Calculated properties

## Hf3TaN4 [Pm-3m, No. 221]
DFT (r2SCAN) results
elongation of the equilibrium shape: 1
flatness of the equilibrium shape: 1
share of the equilibrium shape on its main form of face: 71 %
mean surface energy of the equilibrium shape: 1.755 J/m²
formation energy of a 5 nm particle: -1.481 eV per atom
sphericity of the equilibrium shape: 0.89

## Rb2SiH6 [Fm-3m, No. 225]
RPA@r²SCAN results
formation energy: -0.25 eV/atom

## Ba3Ag3Zn8 [Immm]
DFT (r2SCAN) results
volume: 23.6 Å³/atom

## Ca4AuGe3 [Pmm2, No. 25]
DFT (r2SCAN) results
states at the Fermi level: 0.54 per eV per atom

## amorphous Er0.6Al0.4O1.09N0.27 on GaN
r²SCAN with hybrid band edges results
remark: a learned potential made the glass; 4f levels left out
hole barrier: 0.166 eV

## Fe2NiPt8 [C2/m]
DFT (r2SCAN) results
mean Bader basin volume (Fe): 9.5 Å³
mean Bader basin volume (Ni): 10.3 Å³
mean Bader basin volume (Pt): 16.3 Å³

## PmCl3 [P63/mmc]
r²SCAN+rVV10 results
electron density of states mass: 0.86 m_e
effective density of conduction states at 300 K: 2e+19 per cm³
distance to the next conduction band: 0.50 eV
hole mass: 1.6 m_e
hole density of states mass: 2.0 m_e
effective density of valence states at 300 K: 6.9e+19 per cm³

## ZnBeO2 [I-42d]
perturbation theory (r²SCAN) results
electronic permittivity, as AMSET was given it: 3.6

## Pd6CuAg [P4/mmm]
DFT (r2SCAN) results
formation energy: -0.04 eV/atom

## zirconium diselenide (ZrSe2) [P2_1/m, No. 11]
DFT (r2SCAN) results
bulk modulus: 66 GPa

## Pb15TiO17 [Pmm2, No. 25]
r²SCAN+rVV10 results
elastic constant (C11): 86.5 GPa
elastic constant (C12): 74.2 GPa
elastic constant (C13): 22.7 GPa
elastic constant (C22): 88.0 GPa
elastic constant (C23): 24.0 GPa
elastic constant (C33): 29.9 GPa

## ordered W0.25Mo0.75S2 [P-6m2, No. 187]
r²SCAN+rVV10 results
vibrational free energy (50 K): 54 meV/atom
vibrational free energy (100 K): 53 meV/atom
vibrational free energy (200 K): 44 meV/atom
vibrational free energy (298 K): 26 meV/atom
vibrational free energy (600 K): -67 meV/atom
vibrational free energy (1000 K): -247 meV/atom